First-principles data

- RbSm2CuS4 in Cmcm: r2SCAN meta-GGA formation energy per atom -1.91 eV per atom
- Cs7Ni4F15 in P2_1/c: HSE06 hybrid DFT magnitude of the largest Ni magnetic moment within atomic spheres 1.74 Bohr magnetons
- orthorhombic YCrO3, under uniaxial strain of -0.8% in the [100] direction: GGA-PBEsol (remark: not the ground state) hole eff. mass (directional harmonic avg.) 2.125 m_e, maximum atom-resolved spin moment 2.726 Bohr magnetons, energy relative to the unstrained structure 0.516 meV atom⁻¹, uniaxial stress σ (positive in tension) -1.775 GPa [expt.: unstrained YCrO3 (orthorhombic perovskite, Pnma): ordered moment = 3 μB (for Cr, neutron diffraction)]
- ZnSc2SnN4 in I-4: PET-MAD-S 1.6 (machine-learned potential) frequency of the lowest Γ-point optical mode (negative values denote imaginary frequencies) 162.5 cm⁻¹
- Fm-3m Au(111) on Fm-3m PtIn2(111): r²SCAN+rVV10 work of separation 1.95 J/m2, closest atomic contact across the interface 2.61 Å, contact potential difference Φ(Au) − Φ(PtIn2) 0.951 eV
- Mo3Se4S2 in P3m1: HSE06 with spin–orbit coupling undoped electrical conductivity over relaxation time at 600 K 0.0026 ×10¹⁸ per Ω m s, undoped electrical conductivity over relaxation time at 900 K 0.060 ×10¹⁸ per Ω m s
- BaLuCuAlO5 in P4mm, fixed BaLuCuFeO5 cell: MVS optical reflectance for 589 nm light 6.156 %, n(589 nm) 1.633, k at 589 nm 0.167, n(193 nm) 2.217, k at 193 nm 0.374
- Na3Ca2PuO6 in C2/m: r²SCAN+U formation energy per atom -2.73 eV per atom
- KAl2(PO4)2(OH)·4H2O in Pba2, (010)-oriented surface, top layer O, then H, O (out of OH), H (out of OH) and O: r²SCAN+rVV10 average surface energy of the two slab faces 0.74 J/m2, occupied surface-state energy relative to the VBM 0.30 eV, average of the principal surface stresses (mean of both faces, tension positive) 0.4 N/m
- Ba(BF4)3 in P63/m: r2SCAN meta-GGA N(EF) 0.73 per eV per atom
- Hf3FeRh2 in P4/mmm: GGA-PBEsol formation energy per atom -0.68 eV per atom
- beta-Si3N4, Mg-on-Si substitution complexed with an O-on-N substitution (MgSi–ON): r2SCAN meta-GGA (remark: the host may rearrange around Mg_Si–O_N(-3); the host may rearrange around O_N(-1)) E_bind (positive means attraction) for (Mg_Si–O_N)⁻³ formed from Mg_Si⁻² + O_N⁻¹ -0.50 eV
- RbYTe2 in P63/mmc, (10-11) surface, ending in half a plane of Y over Rb: r²SCAN+rVV10 surface energy σ 0.62 J/m2
- AgCrZrS4 in Cm: r2SCAN meta-GGA elastic modulus c46 -11.6 GPa
- NaFePO4 in Pnma, at 300 K: r²SCAN+U median mean free path of heat-carrying phonons 4.3 nm, thermal-conductivity-weighted median phonon group velocity 3.1 km s⁻¹, median τph (heat carriers) 1.6 ps
- La3AgSiS7 in P63, Co on La's site, in the growth that favours it most: r²SCAN with HSE06 band edges (remark: further charges may be stable) charge-state +2 formation energy (EF at the VB maximum) 1.85 eV, charge-state +1 formation energy (EF at the VB maximum) 2.22 eV, charge-state 0 formation energy (EF at the VB maximum) 2.86 eV, charge-state -1 formation energy (EF at the VB maximum) 3.31 eV, charge-state -2 formation energy (EF at the VB maximum) 5.33 eV, charge-state -3 formation energy (EF at the VB maximum) 8.79 eV
- TiMoSeTe3 in C2/m, 2D slab, 2L: r²SCAN+rVV10 energy of cleavage 0.48 J/m2
- Sc2Ni2Si3 in Cmcm, neutral Ni vacancy, Ni-rich: r2SCAN meta-GGA ΔEf without atomic relaxation 2.19 eV, change in total magnetic moment 0.0 Bohr magnetons
- alpha-V2O5 in Pmmn: vdW-DF2 formation energy per atom -2.58 eV per atom [expt.: formation enthalpy = -373 kcal/mol (298 K)]
- Zn2WO4 in C2/c, interstitial Zn: HSE06 hybrid DFT (remark: further charges may be stable) (+2/0) thermodynamic transition level above the valence band edge 1.07 eV, (+2/0) thermodynamic transition level below the conduction band edge 0.80 eV
- InP, NM calculation: HSEsol calculated smallest valence-to-conduction band separation at the same k-point 1.41 eV, crystal density 4.83 g/cm³ [expt.: InP (F-43m): band gap = 1.34 eV (298 K), density = 4.787 g/cm³ (300 K)]
- TiCu4 in Pnma: r2SCAN meta-GGA mean atomic volume 12.3 Å3/atom
- Ag3Sn on top of ZnO(0001): r2SCAN meta-GGA interface energy E_int 0.93 J/m2
- CrNbO4 in I-4m2: r²SCAN+U average Bader charge of Cr 1.91 e, average Bader charge of Nb 2.90 e, average Bader charge of O -1.20 e